Simulation summary

crystal & space group & functional & result \\
\hline
Rb2TcBr2Cl4 & I4/mmm & r²SCAN+rVV10 & nearest-neighbour Tc–Cl distance 2.36 Å; nearest-neighbour Tc–Br distance 2.52 Å; nearest-neighbour Rb–Cl distance 3.56 Å \\
K3Ti8O17 (potassium titanium oxide) & Cm & r²SCAN+U & nearest-neighbour Ti–O distance 1.73 Å; nearest-neighbour K–O distance 2.65 Å \\
MgRh4Ge6 (magnesium rhodium germanide) & I-42m & r²SCAN & nearest-neighbour Rh–Ge distance 2.39 Å; nearest-neighbour Mg–Rh distance 2.92 Å \\
Rb4Pd3Br10 (rubidium palladium bromide) & I4/mmm & r²SCAN+rVV10 & nearest-neighbour Pd–Br distance 2.57 Å; nearest-neighbour Rb–Br distance 3.40 Å \\